{"compound": "RbSmO₂(101̄4) (R3̄m) covered by CdSe(112̄0) (P6₃mc)", "method": "r2SCAN+rVV10", "work of separation per unit area [J m⁻²]": 0.57, "shortest nearest-neighbor distance across the interface [angstrom]": 2.18, "interface dipole (ID) [eV]": 1.62}
{"compound": "MgMoN₂(0001) (P6₃/mmc) covered by CaNb₂O₄(010) (Pbcm)", "method": "r2SCAN+rVV10", "work of separation per unit area [J m⁻²]": 3.32, "shortest nearest-neighbor distance across the interface [angstrom]": 2.20}
{"compound": "Ag₂BaS₂(0001) (P3̄m1) covered by NaYS₂(0001) (R3̄m)", "method": "r2SCAN+rVV10", "work of separation per unit area [J m⁻²]": 0.99, "shortest nearest-neighbor distance across the interface [angstrom]": 2.44, "interface dipole (ID) [eV]": -3.45}
{"compound": "PbTiO₃(100) (P4mm) covered by KTaO₃(100) (Pm3̄m)", "method": "r2SCAN+rVV10", "work of separation per unit area [J m⁻²]": 1.16, "shortest nearest-neighbor distance across the interface [angstrom]": 2.00, "interface dipole (ID) [eV]": -2.43}
{"compound": "HfC(100) (Fm3̄m) covered by ZrN(100) (Fm3̄m)", "method": "r2SCAN+rVV10", "work of separation per unit area [J m⁻²]": 4.28, "shortest nearest-neighbor distance across the interface [angstrom]": 2.25, "contact potential across the interface [eV]": -1.95}
{"compound": "Ba₃V₂O₈(0001) (R3̄m) covered by Pr(0001) (P6₃/mmc)", "method": "r2SCAN+rVV10", "remark": "this method failed a lab check: work of separation", "work of separation per unit area [J m⁻²]": 0.760}
{"compound": "LuPd(110) (Pm3̄m) covered by W₅Si₃(110) (I4/mcm)", "method": "r2SCAN+rVV10", "work of separation per unit area [J m⁻²]": 3.25, "shortest nearest-neighbor distance across the interface [angstrom]": 2.71, "contact potential across the interface [eV]": 1.23}
{"compound": "Sr₃BiN(110) (Pm3̄m) covered by CdF₂(110) (Fm3̄m)", "method": "r2SCAN+rVV10", "work of separation per unit area [J m⁻²]": 1.52, "shortest nearest-neighbor distance across the interface [angstrom]": 2.30, "interface dipole (ID) [eV]": 1.79}
{"compound": "RuTe₂(100) (Pa3̄) covered by Ge(100) (Fd3̄m)", "method": "r2SCAN+rVV10", "work of separation per unit area [J m⁻²]": 1.43, "shortest nearest-neighbor distance across the interface [angstrom]": 2.55, "interface dipole (ID) [eV]": 0.03}
{"compound": "F-43m ZnSe(110) on I41/amd TiO2(112), fit 2", "method": "r2SCAN+rVV10", "work of separation per unit area [J m⁻²]": 0.506, "shortest nearest-neighbor distance across the interface [angstrom]": 1.96, "interface dipole (ID) [eV]": -0.144}
{"compound": "BP(111)B (F4̄3m) covered by SrIn₂O₄(100) (Pnma), fit 2", "method": "r2SCAN+rVV10", "work of separation per unit area [J m⁻²]": 2.97, "shortest nearest-neighbor distance across the interface [angstrom]": 1.35, "interface dipole (ID) [eV]": -1.88}
{"compound": "Pm-3m YbPd(111) on Fm-3m Pt(111)", "method": "r2SCAN+rVV10", "work of separation per unit area [J m⁻²]": 3.57, "shortest nearest-neighbor distance across the interface [angstrom]": 2.70}
{"compound": "Sr₃V₂O₈(0001) (R3̄m) covered by K₂SiF₆(111) (Fm3̄m)", "method": "r2SCAN+rVV10", "work of separation per unit area [J m⁻²]": 0.855, "shortest nearest-neighbor distance across the interface [angstrom]": 2.66, "interface dipole (ID) [eV]": 0.393}
{"compound": "HfN(100) (Fm3̄m) covered by AuSn(101̄1) (P6₃/mmc)", "method": "r2SCAN+rVV10", "work of separation per unit area [J m⁻²]": 2.08, "shortest nearest-neighbor distance across the interface [angstrom]": 2.41, "contact potential across the interface [eV]": 2.46}
{"compound": "Au(001) deposited on C-terminated MoC(0001)", "method": "r2SCAN+rVV10", "interface separation energy [J m⁻²]": 2.58, "interfacial work of adhesion (bounded above by 2γ of the metal) [J m⁻²]": 2.58, "interfacial distance [angstrom]": 1.71}
{"compound": "Pnma LaBO3(101) on I4/mmm Ca4Sb2O(001)", "method": "r2SCAN+rVV10", "work of separation per unit area [J m⁻²]": 0.78, "shortest nearest-neighbor distance across the interface [angstrom]": 2.28, "interface dipole (ID) [eV]": -1.73}
{"compound": "LiF(100) (Fm3̄m) covered by CaS(100) (Fm3̄m)", "method": "r2SCAN+rVV10", "work of separation per unit area [J m⁻²]": 0.378, "shortest nearest-neighbor distance across the interface [angstrom]": 2.58, "interface dipole (ID) [eV]": 1.17}
{"compound": "PrOI(001) (P4/nmm) covered by AgInS₂(110) (I4̄2d)", "method": "r2SCAN+rVV10", "work of separation per unit area [J m⁻²]": 0.230, "shortest nearest-neighbor distance across the interface [angstrom]": 3.41, "interface dipole (ID) [eV]": 0.409}
{"compound": "Ag(001) on KTaO3(110) (cubic perovskite structure)", "method": "r2SCAN+rVV10", "remark": "this method failed a lab check: a work of adhesion's change between two substrates", "interface separation energy [J m⁻²]": 0.63, "interfacial work of adhesion (bounded above by 2γ of the metal) [J m⁻²]": 0.63, "contact angle θ [deg]": 121}
{"compound": "Sr₂GeSe₄(010) (Ama2) covered by Au(110) (Fm3̄m), fit 2", "method": "r2SCAN+rVV10", "remark": "this method failed a lab check: work of separation", "work of separation per unit area [J m⁻²]": 0.951}
{"compound": "Ba₂TiO₄(101̄) (P2₁/c) covered by LaAlO₃(110) (Pm3̄m)", "method": "r2SCAN+rVV10", "work of separation per unit area [J m⁻²]": 1.73, "shortest nearest-neighbor distance across the interface [angstrom]": 1.81, "interface dipole (ID) [eV]": 1.96}
{"compound": "CdS(0001)A (P6₃mc) covered by Mg(0001) (P6₃/mmc)", "method": "r2SCAN+rVV10", "remark": "this method failed a lab check: work of separation", "work of separation per unit area [J m⁻²]": 1.10}
{"compound": "KLaS₂(101̄4) (R3̄m) covered by Ca₄Al₆O₁₃(100) (I4̄3m)", "method": "r2SCAN+rVV10", "work of separation per unit area [J m⁻²]": 1.03, "shortest nearest-neighbor distance across the interface [angstrom]": 2.28, "interface dipole (ID) [eV]": -0.38}
{"compound": "InSe(0001) (P6₃/mmc) covered by Y₅Si₃(0001) (P6₃/mcm)", "method": "r2SCAN+rVV10", "remark": "this method failed a lab check: work of separation", "work of separation per unit area [J m⁻²]": 2.16}
{"compound": "ZnPdF₆(011̄2) (R3̄) covered by YCrO₃(110) (Pnma)", "method": "r2SCAN+rVV10", "work of separation per unit area [J m⁻²]": 2.28, "shortest nearest-neighbor distance across the interface [angstrom]": 1.89, "interface dipole (ID) [eV]": -4.01}
{"compound": "YNiSb(100) (F4̄3m) covered by LaPd₃(100) (Pm3̄m)", "method": "r2SCAN+rVV10", "remark": "this method failed a lab check: work of separation", "work of separation per unit area [J m⁻²]": 2.77}
{"compound": "Fm-3m TaN(100) on P63mc CdSe(10-10)", "method": "r2SCAN+rVV10", "remark": "this method failed a lab check: work of separation", "work of separation per unit area [J m⁻²]": 0.96}
{"compound": "Re(0001) on MoB(112) (α-MoB structure)", "method": "r2SCAN+rVV10", "interface separation energy [J m⁻²]": 4.94, "interfacial work of adhesion (bounded above by 2γ of the metal) [J m⁻²]": 4.94, "contact angle θ [deg]": 57, "interfacial distance [angstrom]": 1.64}
{"compound": "PbBi₂Te₄ in bilayer form", "method": "r2SCAN+rVV10", "remark": "this method failed a lab check: work of separation", "separation energy per unit area [J m⁻²]": 0.303}
{"compound": "MgF₂(110) (P4₂/mnm) covered by SiC(110) (F4̄3m)", "method": "r2SCAN+rVV10", "work of separation per unit area [J m⁻²]": 1.15, "shortest nearest-neighbor distance across the interface [angstrom]": 1.65, "interface dipole (ID) [eV]": 0.90}
{"compound": "BiI₃(011̄2) (R3̄) covered by BaSrTi₂O₆(110) (I4mm) [perovskite (100)]", "method": "r2SCAN+rVV10", "work of separation per unit area [J m⁻²]": 0.47, "shortest nearest-neighbor distance across the interface [angstrom]": 2.42, "interface dipole (ID) [eV]": -0.93}
{"compound": "Pt(111) (Fm3̄m) covered by Nb₃Pt(111) (Pm3̄n)", "method": "r2SCAN+rVV10", "work of separation per unit area [J m⁻²]": 5.17, "shortest nearest-neighbor distance across the interface [angstrom]": 2.54, "contact potential across the interface [eV]": -1.95}